Q: What does r2SCAN+rVV10 give for amorphous Ge$_{31}$In$_{18}$S$_{41}$Te$_{10}$ (remark: a learned potential made the glass; this method failed its lab check; its conductivities tend to be low)?
A: The k$_{AF}$ (T = 600 K) is 0.230 W/m·K.

Task: estimate the PBEsol+SOC result for TaW$_7$ [No. 123].
Answer: Drude plasma energy 6.0 eV, Fermi-surface rms of the electron group velocity 0.79 ×10⁶ m/s, density of states at the Fermi level for both spins 0.35 per eV per atom, λ$_e$-ph 0.19, electron–phonon transport coupling constant λ$_{tr}$ 0.20 and energy below which phonons contribute 50% of the transport coupling constant λ$_{tr}$ 21 meV

Q: What does MACE-MPA-0 (machine-learned potential) give for Sb$_3$AlN$_3$P [No. 156] (remark: doubtful: it relaxed to a cell whose proportions differ from the given one's by over 8%)?
A: The wavenumber of the lowest-lying optical phonon at the Brillouin zone centre (negative if imaginary) is 12.69 1/cm.

Q: What does r2SCAN+rVV10 shifted to the HSE06 gap give for K$_6$PdAs$_2$ [No. 166]?
A: The calculated blueshift of the absorption onset from the bandgap is 0.47 eV, the direct-transition absorption onset at α = 10 × 10⁴ cm⁻¹ is 1.62 eV and the theoretical maximum power conversion efficiency of a 0.5 μm thick solar cell from direct absorption is 9.5 %.

Task: estimate the r²SCAN result for HfRuIn5 [P4/mmm].
Answer: principal component of the electric field gradient at the hafnium site -7.75 ×10²¹ V/m², η$_Q$(Hf) 0.00, unsigned quadrupole coupling constant (QCC) of Hf 632 MHz, highest pure quadrupole resonance frequency of hafnium 135 MHz, principal component of the electric field gradient at the ruthenium site 2.13 ×10²¹ V/m² and η$_Q$(Ru) 0.00

Task: estimate the r²SCAN result for SrYPd$_2$Ga$_2$ [No. 164].
Answer: average Bader charge of Sr 1.40 e, average Bader charge of Y 1.71 e, average Bader charge of Pd -1.26 e and average Bader charge of Ga -0.29 e

Q: What does r2SCAN with HSE06 band edges give for a V$_\text{Zr}$ center in Ruddlesden–Popper Ba$_3$Zr$_2$O$_7$ (remark: further charges may be stable)?
A: The ZPL position for electron capture by a center of charge -3 is 2.74 eV, the relaxation energy E$_{rel}$ (electron capture, initial charge -3) is 0.85 eV, the mean phonon energy of the q → q − 1 electron-capture transition with q = -3 is 37 meV, the lower bound on the Huang–Rhys factor S for electron capture in charge state -3 is 23.0, the classical CC-diagram barrier to nonradiative electron trapping by a defect of charge -3 is 1.05 eV and the PL peak position for radiative electron capture by the -3 charge state is 1.89 eV.

Q: What does HSE06 give for CdZnSn$_2$As$_4$ [No. 82] (under 1.5 GPa)?
A: The V/N is 26 Å³ per atom.

Task: estimate the rVV10 result for SnSe2 [R-3m] (at 4.5 GPa).
Answer: wavenumber of the lowest-lying optical phonon at the Brillouin zone centre (negative if imaginary) 102.3 1/cm

Task: estimate the TM result for Mg$_3$Y [No. 221].
Answer: electronic density of states near the Fermi level (within about 0.2 eV) 0.862 states/eV per atom and Fermi-surface average of v$_F$ 4.614 10⁵ m/s

Q: What does r²SCAN give for Sr$_2$IrPd$_3$As$_4$ [No. 115]?
A: The principal component of the electric field gradient at the strontium site is 0.92 ×10²¹ V/m², the η$_Q$(Sr) is 0.23, the unsigned quadrupole coupling constant (QCC) of Sr is 6.76 MHz and the highest pure quadrupole resonance frequency of strontium is 1.12 MHz.

Task: estimate the r²SCAN result for Pt$_2$Cu$_3$Au$_3$ [No. 71].
Answer: Pt 5d PDOS at E$_F$ (states/eV/Pt atom) 0.51, Cu 3d PDOS at E$_F$ (states/eV/Cu atom) 0.15 and Au 5d PDOS at E$_F$ (states/eV/Au atom) 0.14

Task: estimate the HSE06 result for Rh$_8$Co(001) [No. 139] (7.5 Å slab) (remark: not the ground state; doubtful).
Answer: WF 4.6 eV

Task: estimate the AM05 result for palladium ditelluride [No. 164] (uniaxial ε_[0001] = -2.25%, ε$_⊥$ = 0).
Answer: wavenumber of the lowest-lying optical phonon at the Brillouin zone centre (negative if imaginary) 80.52 1/cm

Task: estimate the SevenNet-l3i5 (machine-learned potential) result for Ta$_4$Al$_5$ [No. 139].
Answer: bulk modulus 152 GPa

Task: estimate the r2SCAN+rVV10 result for SeBr$_2$Cl$_3$F$_6$ [No. 12].
Answer: dip position in the reflection spectrum 500 nm and R at the reflectance dip 22 %

Q: What does r²SCAN give for MgAgP [No. 216]?
A: The specific heat c$_v$ at 298 K is 0.426 J g⁻¹ K⁻¹.

Task: estimate the r²SCAN result for CaNi$_3$Zn$_2$ [No. 191].
Answer: spectral reflectance R(λ) at 450 nm 43 %, spectral reflectance R(λ) at 550 nm 58 %, spectral reflectance R(λ) at 633 nm 65 % and spectral reflectance R(λ) at 650 nm 65 %

Q: What does r²SCAN give for Hg$_4$Ni$_4$OF$_{13}$ [No. 216]?
A: The lowest principal plasma energy is 1.88 eV, the ratio of the two largest principal plasma energies (smaller/larger) is 1, the solar absorptance α$_s$ (flat surface) is 86 %, the visible light transmittance of a film 200 nm thick is 23 %, the plasmonic FOM (−Re ε/Im ε) at 555 nm is 0.00 and the optical reflectivity at a wavelength of 555 nm is 8 %.

Task: estimate the r²SCAN result for BaMg$_2$Zn$_2$Sn$_2$ [No. 166].
Answer: bulk modulus 42 GPa

Task: estimate the r2SCAN+rVV10 result for MgGa$_2$Te$_4$ [No. 111].
Answer: average electron effective mass 0.19 m_0

Q: What does r2SCAN+rVV10 give for the TiN(001)–Ce(001) interface?
A: The work of separation is 2.12 J m⁻², the metal–substrate work of adhesion W$_a$ (not exceeding 2σ_metal) is 2.12 J m⁻², the equilibrium wetting angle θ$_{eq}$ is 63 ° and the separation between the metal and substrate slabs is 2.51 Å.

Q: What does HSE06+SOC give for n-type carriers in CaMg$_2$Ga$_2$N$_4$ [No. 8]?
A: The S (300 K, doping 1e+18 cm⁻³) is -306 μV K⁻¹, the S (300 K, doping 1e+19 cm⁻³) is -130 μV K⁻¹ and the S (300 K, doping 1e+20 cm⁻³) is -34 μV K⁻¹.

Q: What does r2SCAN+rVV10 give for RbLaUS$_4$ [No. 74]?
A: The U spin moment magnitude (with SOC) is 1.82 Bohr magnetons.

Task: estimate the r2SCAN on a learned potential's paths result for migration of the Sr vacancy in strontium lutetium oxide [No. 63] (ion charge: 2, path: the easiest).
Answer: migration energy 1.22 eV

Q: What does r2SCAN+rVV10 give for C$_{14}$H$_{11}$LiO$_4$ [No. 2]?
A: The energy above the convex hull is 153 meV/atom, the cohesive energy (E$_{coh}$) is 5.27 eV/atom and the density is 1.45 g/cm³.

Q: What does r2SCAN+rVV10 give for Tl$_4$Ce$_3$InSe$_8$ [No. 166]?
A: The net magnetization is 0.0 μB per atom.

Task: estimate the r2SCAN+U result for Ti$_2$VO$_5$ [No. 8].
Answer: density 4.05 g/cm³

Q: What does r²SCAN give for tetragonal yttrium dicarbide [No. 139]?
A: The direction-averaged CLTE at 300 K (full QHA with r2SCAN) is 10.7 10⁻⁶/K, the fraction of the positive contribution to thermal expansion canceled by modes with negative Grüneisen parameters at 300 K (r2SCAN) is 0.00 % and the mean (∂P/∂T)_V (300–1000 K, r2SCAN) is 3.77 MPa/K.
When it is measured, the linear thermal expansion coefficient is 11.1 10⁻⁶/K (298 K).

Q: What does r²SCAN give for GeSiC$_2$ [No. 160] (under 5 GPa)?
A: The calculated band-gap energy is 0.5 eV.

Task: estimate the r2SCAN+SOC result for holes in delafossite CuRhO2 [R-3m] (remark: The undoped crystal's own electrons and holes change the coefficient by 10 μV/K or more up to 10¹⁹ per cm³ at 900 K, and the second set's often at heavier doping and lower temperature too. Those values, of which some even have their sign reversed, hang on the gap, and on giving electrons and holes the same relaxation time. r2SCAN usually makes a gap too narrow. HSE06 gives these bands a gap of 2.26 eV).
Answer: highest power factor normalised by the relaxation time at 300 K 26 ×10¹⁰ W/(m K² s), highest power factor normalised by the relaxation time at 600 K 51 ×10¹⁰ W/(m K² s) and highest power factor normalised by the relaxation time at 900 K 66 ×10¹⁰ W/(m K² s)

Task: estimate the r²SCAN result for Pd$_2$Be [No. 139].
Answer: spectral reflectance R(λ) at 450 nm 56 %, spectral reflectance R(λ) at 550 nm 59 %, spectral reflectance R(λ) at 633 nm 59 % and spectral reflectance R(λ) at 650 nm 60 %